First-principles data

SbSe8V4 (space group I-4m2, No. 119); r2SCAN with spin–orbit coupling; κ (magnetic hardness): 1.11; theoretical maximum energy product: 18 kJ/m³; spin contribution to the magnetization: 0.30 T
Co15La2Mn2 (space group R-3m, No. 166); r2SCAN with spin–orbit coupling; κ (magnetic hardness): 0.83; theoretical maximum energy product: 415 kJ/m³; spin contribution to the magnetization: 1.44 T